| crystal | symmetry | method | formation energy [eV/atom] |
|---|---|---|---|
| Hf3Zr | Pmm2 | DFT (PBEsol) | 0.0 |
| BaMg2InGa | I4mm | r2SCAN meta-GGA | -0.4 |
| Ba2Pd6SnB | R-3m | r2SCAN meta-GGA | -0.6 |
| Sr2AlOsO6 | Fm-3m | r2SCAN meta-GGA | -2.6 |
| SnGeSi2 | R32 | r2SCAN meta-GGA | 0.1 |
| Mo5P4 | I4/m | r2SCAN meta-GGA | -0.6 |
| Y2O2S | Immm | HSE06 hybrid DFT | -3.3 |
| Hf4C2AsSe | P-6m2 | BEEF-vdW | -1.1 |